First-principles data

When Cd₄MgTe₅ [R3m] is calculated with PBEsol, the unit-cell volume (hexagonal axes) is 1020 Å³, the number of formula units Z is 3 and the volume per atom is 34.01 Å³.
When Ca₂₃MgTi₄O₃₂ [Cmmm] is calculated with r2SCANh, the unit-cell volume is 1644 Å³, the number of formula units Z is 2 and the volume per atom is 13.70 Å³.